PBEsol predicts that ZnSiBi2 [I-42d, tetragonal] has a unit cell volume of 482.4 Å³ and a number of formula units Z of 4.

r2SCAN-L predicts that LiAu2ZnAl [P3m1, trigonal] has a conventional cell volume (5 atoms) of 86.21 Å³.

r2SCAN predicts that La2CuGe2 [C2/m, monoclinic] has a cell volume V of 476.2 Å³ and a number of formula units Z of 4.

PBEsol predicts that SrAu2Ga [R-3m, rhombohedral] has a unit cell volume (hexagonal axes, Z = 3) of 277.2 Å³.